First-principles data

Crystal; Symmetry; Case; Functional; Remark; Result
C2GeHf4In; No. 187; -; DFT-r2SCAN; -; "bandwidth of hyperbolic dispersion 0.00 eV; average interband dielectric loss factor ε″ over the 800–2500 nm band 27"
AgBaSe3Y; No. 63; fluorine-on-selenium substitution (F_Se), crystallographic site 8f, atomic coordinates (0, 0.36, 0.05); DFT-HSE06; further charges may be stable; "(1-/1+) level relative to the valence band maximum 2.02 eV; (1-/1+) level's depth below the conduction band minimum 0.05 eV"
B4IrLa2Ru4; No. 69; -; DFT-r2SCAN; -; Fermi-level density of states 0.59 per eV per atom
O6Si2Sn; No. 21; 5 GPa; DFT-PBEsol; -; volume per atom 15.2 A^3/atom
Ni2Sc2Si; No. 71; -; DFT-r2SCAN; -; "L* (CIELAB colour) 74; a* value 5; b* -1; C*ab 5"
Pd3PtS4; No. 84; -; DFT-HSE06; -; computed E_gap 0.87 eV
BaCuSeF; P4/nmm; -; DFT-PBEsol; -; static relative permittivity 13.8
S3Sc2; No. 164; -; r2SCAN+rVV10 shifted to the HSE06 gap; -; "refractive index extrapolated to infinite wavelength 2.55; optical permittivity ε_opt 6.51; real refractive index (589 nm) 2.74; long-wavelength refractive-index anisotropy 0.229; optical anisotropy Δn (589 nm) 0.288; direct absorption edge (α = 1 μm⁻¹) 3.33 eV"
CdPd2Pr2; No. 127; -; DFT-r2SCAN; -; formation energy from the elements -0.76 eV/atom
AsCuLaP; No. 44; -; DFT-r2SCAN; -; formation energy from the elements -0.95 eV/atom
Ba2CaTe2; No. 127; -; r2SCAN+rVV10; -; "optical absorption per unit volume of a small spherical particle in water between 400 and 700 nm 11 μm²/μm³; optical absorption per unit volume of a small spherical particle in water between 700 and 1350 nm 8.7 μm²/μm³"
Al5As3GaP3; No. 6; neutral arsenic vacancy (V_As) (site 1 of 3), calculated in a cell of 24 atoms; PBE0-1/3; doubtful; "computed maximum gap around the Fermi energy 0.827 eV; total magnetic moment per cell 0.250 μ_B; maximum atom-resolved spin moment 0.036 μ_B"
C24H18N10O10; No. 2; -; r2SCAN+rVV10; -; CBM effective mass 4.70 mₑ
InAlSe2; C2/m; -; r2SCAN+rVV10; -; computed E_gap 0.00 eV
Al8EuFe2; No. 55; -; DFT-r2SCAN; metallic, and in good metals electrons carry most of the heat; "Pugh's ratio B/G 1.30; longitudinal speed of sound 6.48 km/s; S-wave velocity VS 4.00 km/s; average sound velocity 4.41 km/s; θD 516 K; κph,min 1.2 W m-1 K-1"
Li5PaS5; No. 12; -; DFT-HSE06; -; "computed lowest direct bandgap 3.03 eV; computed band-gap energy (incl. SOC) 2.82 eV; computed minimum direct band gap with spin-orbit coupling 2.83 eV"
B2MgO6Sr2; No. 12; electrons as charge carriers; HSE06 with spin–orbit coupling; -; "Seebeck coefficient S at T = 600 K and doping concentration 1e+18 cm⁻³ -518 uV/K; Seebeck coefficient S at T = 600 K and doping concentration 1e+19 cm⁻³ -322 uV/K; Seebeck coefficient S at T = 600 K and doping concentration 1e+20 cm⁻³ -146 uV/K; Seebeck coefficient S at T = 600 K and doping concentration 1e+21 cm⁻³ -63 uV/K"
Sc6Se8Y; No. 225; -; DFT-r2SCAN; -; "average Bader charge of Y 1.81 e; average Bader charge of Sc 1.64 e; average Bader charge of Se -1.45 e"
Bi2Mg8Rh; No. 12; -; DFT-r2SCAN; -; "Rh 4d contribution to N(EF) in states per eV per Rh atom 0.35; Bi 6s contribution to N(EF) in states per eV per Bi atom 0.021; Bi 6p contribution to N(EF) in states per eV per Bi atom 0.15"
Fe3NiSi; No. 198; -; r2SCAN with spin–orbit coupling; -; "orbital moment μL of Fe for spins parallel to the a axis 0.046 μ_B; orbital moment μL of Ni for spins parallel to the a axis 0.026 μ_B"
Al3BN2P2; No. 115; 4 GPa; optB88-vdW; -; volume per atom 13.0 A^3/atom
Br2ErI; No. 12; -; r2SCAN+rVV10; 4f levels left out; "energy above hull (E_hull) 2 meV per atom; density 5.18 g/cc; formation energy with SOC -1.936 eV/atom"
AuCuNiO4; No. 74; -; DFT-HSE06; -; computed E_gap 0.00 eV
AuCa2Ge3Zn4; No. 115; -; DFT-r2SCAN; metallic, and in good metals electrons carry most of the heat; "Pugh's ratio B/G 2.23; longitudinal speed of sound 4.22 km/s; S-wave velocity VS 2.24 km/s; average sound velocity 2.50 km/s; θD 279 K; κph,min 0.68 W m-1 K-1"